Bi2O2S [R-3m]
functional: optB88-vdW
unit cell volume (hexagonal axes): 296.1 Å³
number of atoms in the cell: 15
volume per atom: 19.74 Å³